{"compound": "FeCo3Pt", "space_group": "Cm", "method": "r2SCAN meta-GGA", "net magnetic moment μ [μB/atom]": 1.80}
{"compound": "Ag₂ZnI₄", "space_group": "#31", "method": "r2SCAN meta-GGA", "net magnetic moment μ [μB/atom]": 0.00}
{"compound": "RbBi₂F₇", "space_group": "#63", "method": "r2SCAN meta-GGA", "net magnetic moment μ [μB/atom]": 0.00}
{"compound": "Ta₂Pt₂GaAl", "space_group": "#115", "method": "HSE06 hybrid DFT", "net magnetic moment μ [μB/atom]": 0.00}
{"compound": "Ta2Cd6SnC", "space_group": "R-3m", "method": "GGA-PBEsol", "net magnetic moment μ [μB/atom]": 0.00}
{"compound": "Mg₂RuGe", "space_group": "#216", "method": "r2SCAN meta-GGA", "net magnetic moment μ [μB/atom]": 0.00}
{"compound": "MnRh4Ga3", "space_group": "Im-3m", "method": "GGA-PBE", "net magnetic moment μ [μB/atom]": 0.00}
{"compound": "ZnIBr₃", "space_group": "#70", "method": "r²SCAN+rVV10", "net magnetic moment μ [μB/atom]": 0.00}
{"compound": "ZrNbB₂", "space_group": "#38", "method": "r2SCAN meta-GGA", "net magnetic moment μ [μB/atom]": 0.00}
{"compound": "LaCo₂B₂N", "space_group": "#139", "method": "r2SCAN meta-GGA", "net magnetic moment μ [μB/atom]": 0.00}
{"compound": "Ni₃Be₂Zn", "space_group": "#65", "method": "r2SCAN meta-GGA", "net magnetic moment μ [μB/atom]": 0.00}
{"compound": "TiTa₂", "space_group": "#139", "method": "BEEF-vdW", "net magnetic moment μ [μB/atom]": 0.00}